First-principles data

Calculations on P3121 GeO2(10-10) on Ibam SiSe2(100) with r2SCAN+rVV10 yield a minimum atom–atom distance between film and substrate of 2.50 Å.

With r2SCAN+U shifted to the HSE06 gap, we obtain for BaZnMn<sub>2</sub>F<sub>8</sub> (P2/m) a long-wavelength refractive index of 1.51, an electronic contribution to the dielectric constant of 2.29, an index of refraction at 589 nm of 1.52, a long-wavelength birefringence of 0.027, a refractive-index anisotropy at 589 nm of 0.029 and an Abbe no. of 72.

Calculations on Sr2MgIr4Ga3 (P-4m2) with r2SCAN yield a N(E<sub>F</sub>) with SOC of 0.31 per eV per atom.

With r2SCAN, we obtain for Mn<sub>2</sub>VGa (Fm-3m) a largest phonon frequency in the Brillouin zone of 261 cm⁻¹, a phonon band centre of 186 cm⁻¹, a Debye temperature θ<sub>D</sub> from the average phonon frequency of 357 K, a largest phonon band gap of 0 cm⁻¹, a zero-point energy of 34.6 meV/atom and an isochoric specific heat capacity (298 K) of 0.403 kJ/(kg K).

Calculations on CaMnO(BO3) (Pnma) with r2SCAN+U yield a site-resolved magnetic moment (Mn) of 3.30 μ_B.

With HSE06, we obtain for a W–vacancy defect pair (WIn–VGa) in InGaZnO<sub>4</sub> (P2/m) (ordered alloy) (remark: W_In–v_Ga(0) can rearrange into a lower defect; W_In–v_Ga can rearrange into a lower defect) a total magnetic moment in charge state 0 of 0 μ_B.

Calculations on ZrTa(PO<sub>4</sub>)<sub>3</sub> (R3c) with r2SCAN yield an E<sub>coh</sub> (SOC) of 6.22 eV per atom.

Calculations on AuCrSe<sub>4</sub> (P2/m) (T = 600 K) with r2SCAN yield a lattice contribution to the thermal conductivity parallel to a of 2.5 W/(m·K), a κ<sub>L</sub>,b of 11 W/(m·K) and a lattice thermal conductivity along [001] of 3.3 W/(m·K).

Calculations on La<sub>2</sub>InGa (Fm-3m) with r2SCAN yield an unscreened plasma frequency of 3.43 eV, a r.m.s. Fermi speed of 5.56 ×10⁵ m/s and a ρ<sub>0λ</sub> product of 28.2 ×10⁻¹⁶ Ω m².

Calculations on a Ca–vacancy defect pair (CaLa–VAl) in rhombohedral perovskite LaAlO<sub>3</sub> with PBE0 (remark: a level of Ca_La–v_Al may be missing) yield a pair binding energy for (Ca<sub>La</sub>-Vac<sub>Al</sub>)′′′′ from Ca<sub>La</sub>′ + Vac<sub>Al</sub>′′′ (positive = bound) of -0.43 eV.

With r2SCAN+U, we obtain for Sr<sub>4</sub>NiSb<sub>3</sub>O<sub>12</sub> (Im-3m) a V/N of 13.2 Å³ per atom.

With HSE06, we obtain for a Zn vacancy defect (VZn) in Cd<sub>2</sub>ZnTe<sub>2</sub>Se (Cmc2<sub>1</sub>) (remark: further charges may be stable) a (0/-2) charge transition level above the VBM of 0.68 eV and a (0/-2) charge transition level below the CBM of 1.07 eV.

Calculations on BaNb<sub>2</sub>O<sub>3</sub>(PO<sub>4</sub>)<sub>2</sub> (R-3c) with r2SCAN yield a barium phonon band centre of 78 cm⁻¹, a niobium phonon band centre of 248 cm⁻¹, a phosphorus phonon band centre of 641 cm⁻¹ and an oxygen phonon band centre of 476 cm⁻¹.

Calculations on Rh<sub>2</sub>Si (Pnma) with r2SCAN yield an E<sub>f</sub> of -0.75 eV per atom.

Calculations on K2Na(NH2)3 (P42/m) with r2SCAN yield an EFG V<sub>zz</sub> (Na) of 0.69 ×10²¹ V/m², a Na-site field-gradient asymmetry parameter of 0.40, a magnitude of C<sub>Q</sub>(Na) of 1.74 MHz and a highest NQR transition frequency for Na of 0.895 MHz.

Calculations on SrCaI<sub>4</sub> (P2/m) (biaxially strained by -2% in the (100) plane) with LDA yield a theoretical energy gap of 3.49 eV.

Calculations on NbRu6Si4W (I4/mmm) (6 GPa) with PBEsol yield a mean density of states in a window of roughly ±0.4 eV centred on E<sub>F</sub> of 0.485 states/eV per atom.

Calculations on Ag<sub>2</sub>Nb<sub>2</sub>SeS<sub>5</sub> (Cm) with r2SCAN yield an E<sub>f</sub> of -0.78 eV per atom.

With r2SCAN, we obtain for CeMnGe (P4/nmm) a wavenumber shift per unit pressure of the highest-lying mode of 4.2 cm-1/GPa, a Grüneisen parameter of the highest-frequency mode of 1.17, a minimum mode Grüneisen parameter for frequencies at or above 50 cm-1 of 0.6 and a bulk modulus B of 63 GPa.

Calculations on InAl<sub>4</sub>As<sub>4</sub>Sb (I-4m2) with LDA yield a V/N of 24.4 Å³ per atom.

With r2SCAN+rVV10 with HSE06 band edges, we obtain for O on Br's site in LiCaYBr6 (P-31c) (in the growth that favours it most) a formation energy in the +1 charge state with the Fermi level at the valence band maximum of 2.59 eV, a formation energy in the 0 charge state with the Fermi level at the valence band maximum of 2.85 eV and a formation energy in the -1 charge state with the Fermi level at the valence band maximum of 4.17 eV.

Calculations on Co<sub>2</sub>VIn (P4/mmm) with r2SCAN yield a minimum Co–V interatomic distance of 2.48 Å and a minimum Co–In interatomic distance of 2.74 Å.

With r2SCAN, we obtain for Mn<sub>2</sub>Zn (I4/mmm) a hyperbolic bandwidth of 0.17 eV and a mean imaginary dielectric constant ε₂ due to interband transitions at wavelengths of 800 to 2500 nm of 35.

With r2SCAN, we obtain for YPd<sub>2</sub>F<sub>11</sub> (I4/mcm) a hole effective mass m<sub>h</sub>* in the (001) plane of 2.7 mₑ and a m*<sub>h</sub>,∥c of 20 mₑ.

Calculations on Y<sub>2</sub>InN (P6<sub>3</sub>/mmc) with r2SCAN yield a 4d orbital population per Y atom (occupied states) of 1.7, an occupied Y 4d band center relative to the Fermi level of -2.29 eV, a 5s orbital population per In atom (occupied states) of 1.2, an occupied In 5s band center relative to the Fermi level of -4.96 eV, a 5p orbital population per In atom (occupied states) of 2.2 and an occupied In 5p band center relative to the Fermi level of -1.62 eV.

Calculations on Ti<sub>2</sub>Ag (I4/mmm) (uniaxial strain ε = -1.5% along [001]) with HSE12s yield a theoretical energy gap of 0.00 eV.

With r2SCAN+rVV10 shifted to the HSE06 gap, we obtain for Li<sub>2</sub>Sr<sub>3</sub>Mg<sub>2</sub>Bi<sub>4</sub> (P-3m1) a theoretical absorption onset energy minus bandgap of 0.10 eV, a photon energy hν at the 10 per micron onset of direct absorption of 2.14 eV, a coefficient of direct absorption for 589 nm light of 8.1 per μm and a theoretical maximum power conversion efficiency of a 0.5 μm thick solar cell from direct absorption of 29.4 %.

With r2SCAN, we obtain for MgGa<sub>3</sub>Al<sub>2</sub> (Cmmm) a bulk modulus K of 65 GPa.

With r2SCAN, we obtain for Pa2AmO7 (R-3m) an average electron effective mass of 11.00 mₑ.

With r2SCAN, we obtain for Nb<sub>6</sub>Zn<sub>7</sub> (R-3m) a largest phonon frequency in the Brillouin zone of 298 cm⁻¹, a phonon band centre of 174 cm⁻¹, a Debye temperature θ<sub>D</sub> from the average phonon frequency of 334 K, a largest phonon band gap of 0 cm⁻¹, a zero-point energy of 32.3 meV/atom and an isochoric specific heat capacity (298 K) of 0.300 kJ/(kg K).

With r2SCAN+U, we obtain for MgMn<sub>4</sub>Ta<sub>4</sub>Nb<sub>4</sub>O<sub>24</sub> (P2) a V/N of 11.8 Å³ per atom.

With PBEsol, we obtain for V3B4 (Immm) (+1% uniaxial strain along [100]) a theoretical energy gap of 0.00 eV.